| Compound | Symmetry | Method | Result |
|---|---|---|---|
| MgBeSe2 | P-4m2, No. 115 | DFT-PBEsol | cell volume V (Z = 1) 84.86 Å³ |
| LaCrO3 (lanthanum chromite) | Pm-3m, No. 221 | r²SCAN+U | conventional cell volume (Z = 1) 58.15 Å³ |
| TaNbTe8 | P422, No. 89 | DFT-PBEsol | unit cell volume 284.0 Å³; number of formula units Z 1 |
| Li2SrSnS4 | I-42m, No. 121 | r²SCAN+rVV10 | conventional cell volume 352.5 Å³; number of formula units Z 2 |
| Al2Ag3In3 | P-6m2 | PET-MAD-S 1.6 (machine-learned potential) | conventional cell volume (8 atoms) 161.4 Å³ |
| Lu3GaZr2F20 | P1, No. 1 | DFT-r2SCAN | unit cell volume (Z = 3) 1296 Å³ |
| Hf6Al2N | Fm-3m, No. 225 | DFT-PBEsol | unit cell volume (36 atoms) 654.1 Å³; volume per atom 18.17 Å³ |
| ZnAs2 (zinc diarsenide) | I4122, No. 98 | DFT-PBEsol | unit cell volume (Z = 4) 249.5 Å³ |
| Bi8Te9 | R-3m, No. 166 | GFN1-xTB (tight binding) | unit cell volume (hexagonal axes) 1566 Å³; number of atoms in the cell 51 |
| Mn2FeRh4Sb | I41/amd, No. 141 | DFT-r2SCAN | cell volume V (Z = 4) 468.8 Å³ |
| CsRb4I2Cl3 | Immm, No. 71 | HSE12s | unit-cell volume 876.7 Å³; number of formula units Z 2; volume per atom 43.84 Å³ |
| YAl2Si2 | P-3m1 | PET-OMat-S (machine-learned potential) | unit cell volume (Z = 1) 100.7 Å³; volume per atom 20.15 Å³ |
| InAlTe2 | R-3m | DFT-PBEsol | unit cell volume (hexagonal axes, 12 atoms) 328.0 Å³ |
| LaAg4In | F-43m, No. 216 | DFT (LDA) | cell volume 479.4 Å³; number of formula units Z 4 |
| Ag2ICl6 | C2/c, No. 15 | r²SCAN+rVV10 | conventional cell volume (Z = 4) 1002 Å³ |
| MnAl2TiO6 | R3, No. 146 | r²SCAN+U | conventional cell volume (hexagonal axes) 286.2 Å³; number of atoms in the cell 30 |
| zinc-blende gallium nitride | - | DFT-PBE | volume of the unit cell (8 atoms) 95.25 Å³ |
| NiCu | P-6m2, No. 187 | DFT-PBE | unit cell volume 22.74 Å³; number of formula units Z 1; volume per atom 11.37 Å³ |
| SrMn15S16 | R-3m, No. 166 | DFT-HSE06 | cell volume V (hexagonal axes) 1748 Å³; number of formula units Z 3 |
| Nb2MoPt | P4/mmm | DFT-r2SCAN | unit-cell volume (4 atoms) 66.87 Å³ |
| PtSO4 (platinum(II) sulfate) | I-4, No. 82 | SCAN | unit cell volume 144.5 Å³; number of atoms in the cell 12 |
| Mg2In3GaO8 | R-3m, No. 166 | SevenNet-0 (machine-learned potential) | unit cell volume (hexagonal axes, 42 atoms) 533.8 Å³ |
| Cd (cadmium) | P63/mmc, No. 194 | r²SCAN+rVV10 | cell volume V 85.12 Å³; number of atoms in the cell 4 |
| C15 LuRh2 | - | HSEsol | unit-cell volume 395.8 Å³; number of formula units Z 8; volume per atom 16.49 Å³ |
| c-zirconium(IV) nitride | I-43d, No. 220 | r²SCAN+rVV10 | volume of the conventional unit cell (28 atoms) 308.3 Å³ |
| Cu2Ga2S3Te | C2 | MACE-MPA-0 (machine-learned potential) | cell volume V 340.8 Å³; number of formula units Z 2; volume per atom 21.30 Å³ |
| PbCaF4 | P4/mmm | DFT-r2SCAN | conventional cell volume 92.13 Å³; number of formula units Z 1 |
| Ba2OsAlSe6 | Fm-3m, No. 225 | MACE-MPA-0 (machine-learned potential) | volume of the conventional unit cell (Z = 4) 1038 Å³ |
| AgCr2O6 | P-1, No. 2 | r²SCAN+U | cell volume V (Z = 2) 269.1 Å³ |
| Ru2CuAl | P4mm | DFT-HSE06 | unit cell volume 51.56 Å³; number of atoms in the cell 4 |
| SnGe2Te3 | I4/mmm, No. 139 | DFT (LDA) | unit cell volume 327.4 Å³; number of formula units Z 2 |
| RbCdBiI6 | P312, No. 149 | DFT-HSE06 | volume of the unit cell 439.7 Å³; number of formula units Z 1; volume per atom 48.86 Å³ |